Simulation summary

Calculations on ScGaAl [P4/nmm] with DFT (PBEsol) (remark: doubtful) yield a Drude plasma energy (in the basal plane) of 4.506 eV.